Calculated properties

Compound; Space group; Case; Functional; Remark; Result
C8H20N2O10; P21/c; -; r2SCAN+rVV10; -; "hole effective mass at 16° from [10−1] 10 m_0; effective mass of holes in the b direction 22 m_0"
YCl; No. 166; -; r2SCAN+rVV10; metallic, and in good metals electrons carry most of the heat; "ΘD 221 K; lower limit of lattice thermal conductivity 0.47 W/m·K"
Sc3AlN4; Pmn21; -; r2SCAN; -; formation energy -2.0 eV atom⁻¹
laurionite-type Pb(OH)I; -; -; r2SCAN; -; "electron effective mass along the b axis 0.38 m_0; electron mass parallel to the a-axis 0.63 m_0; me* along c 2.8 m_0"
Ho3Ga4(001) slab; No. 71; -; r2SCAN+rVV10; -; workfunction 2.8 eV
TaWMoSi6; No. 42; -; PBEsol; -; "frequency of the lowest Γ-point optical mode (negative values denote imaginary frequencies) 130.8 cm⁻¹; e-ph coupling constant 0.223; electronic mean free path at T = 300 K 11.62 nm"
Rh2(SO4)3; R-3; electrons; HSE06 with spin–orbit coupling; The electrons are so heavy that they may hop rather than move in bands, which the calculation assumes; "Seebeck coefficient at 300 K and a carrier concentration of 1e+18 cm⁻³ -745 μV/K; Seebeck coefficient at 300 K and a carrier concentration of 1e+19 cm⁻³ -546 μV/K; Seebeck coefficient at 300 K and a carrier concentration of 1e+20 cm⁻³ -347 μV/K; Seebeck coefficient at 300 K and a carrier concentration of 1e+21 cm⁻³ -146 μV/K"
Hf5Fe4Pd(110) slab; No. 123; 8.7 Å thick film; PBEsol; -; surface energy 2.2 J/m²
Ag2Cd3Cl8; No. 166; -; HSE06; -; computed min. direct gap 3.73 eV
CoIn8V7O32; No. 42; -; HSE06; -; computed energy band gap 1.8 eV
stannite CuZn2InSe4; -; Zn_In center, in the growth environment that most promotes this defect; r2SCAN with HSE06 band edges; further charges may be stable; "formation energy in the 0 charge state with the Fermi level at the valence band maximum 0.68 eV; formation energy in the -1 charge state with the Fermi level at the valence band maximum 0.92 eV"
Tl2HgZrCl6; No. 146; -; HSE06; -; computed energy band gap 3.7 eV